Calculated properties

Cs$_{2}$Pu$_{3}$O$_{8}$(TeO$_{3}$)$_{2}$ in P$\bar{1}$ by hybrid DFT (HSE06) → calculated direct gap E$_{g}$^dir 2.83 eV